[r²SCAN+rVV10] In3AgAs2S2 [P-4m2], at 300 K: median speed of heat-carrying phonons along the lowest-κ direction = 1.5 km/s, median relaxation time of heat-carrying phonons along the lowest-κ direction = 48 ps
[HSE06] Sc2O2S [P-3m1]: calculated band-gap energy = 3.25 eV
[r2SCAN] RhCo4Ta [F-43m]: Fermi-level DOS including spin-orbit effects = 1.01 per eV per atom, cohesive energy including spin-orbit coupling = 5.38 eV/atom
[r2SCAN] Ir3Rh3Ca2B4 [P2/m] (remark: metallic, and in good metals electrons carry most of the heat): B/G = 1.79, speed of longitudinal sound waves = 6.07 km/s, speed of sound (transverse waves) = 3.43 km/s, mean sound velocity v_m = 3.82 km/s, T_Debye = 482 K, theoretical minimum κ_L = 1.3 W/m·K
[r2SCAN] Ti2RuPt [P4/mmm]: Fermi-level DOS projected onto Ti 3d orbitals (per eV per Ti atom) = 1.40, Fermi-level DOS projected onto Ru 4d orbitals (per eV per Ru atom) = 0.45, Fermi-level DOS projected onto Pt 5d orbitals (per eV per Pt atom) = 0.49
[r2SCAN] CdRhGd4 [F-43m] (remark: metallic, and in good metals electrons carry most of the heat): B/G = 2.10, speed of longitudinal sound waves = 3.30 km/s, speed of sound (transverse waves) = 1.78 km/s, mean sound velocity v_m = 1.99 km/s, T_Debye = 197 K, theoretical minimum κ_L = 0.43 W/m·K
[LDA] RhRu3 [Pm-3m]: enthalpy of formation = 0.08 eV/atom
[PBEsol+DMFT] edgarite (FeNb3S6) [P6_322], In_{Fe}, 1 in 4 (remark: doubtful: the result may owe much to the strain of another method's geometry): largest persistent d-electron local moment in the paramagnet = 1.171 Bohr magnetons, largest unscreened (instantaneous) d-shell local moment = 1.879 Bohr magnetons
[r2SCAN] B2 AlRu: average DOS within approximately ±0.4 eV of the Fermi level = 0.737 states/eV per atom
[r2SCAN] NpSr2Cs2O6 [C2/m]: Np local moment = 1.04 Bohr magnetons
[MACE-MPA-0 (machine-learned potential)] W3Ta2Ti [P2/m]: enthalpy of formation = -0.05 eV/atom
[r2SCAN] Pt4Ni3Nb [I4/mmm]: Fermi-level DOS including spin-orbit effects = 0.71 per eV per atom, cohesive energy including spin-orbit coupling = 5.44 eV/atom
[PBEsol] Ag2CaSe2 [P-3m1]: V/N = 22.2 Å3/atom
[r2SCAN] SnPtSm [P-62m]: real dielectric function ε_1(633 nm) = 4.7, Im(ε) at 633 nm = 20
[r2SCAN] Cr4ZnGaC2 [P-6m2]: V/N = 11.9 Å3/atom
[HSE06 + spin-orbit coupling] InBiBa2O6 [Fm-3m], hole-type charge carriers: S (300 K, doping 1e+18 cm⁻³) = 666 μV/K, S (300 K, doping 1e+19 cm⁻³) = 468 μV/K, S (300 K, doping 1e+20 cm⁻³) = 273 μV/K, S (300 K, doping 1e+21 cm⁻³) = 106 μV/K